SiO2 in Cc, monoclinic
functional: r2SCAN meta-GGA
upper bound on the polarization switching barrier: 425 meV/atom
upper bound to the double-well depth of the polar distortion: 136 meV/atom
upper limit of the intrinsic coercive field: 627 MV/cm
total-energy difference E(nonpolar reference) − E(polar): 136 meV/atom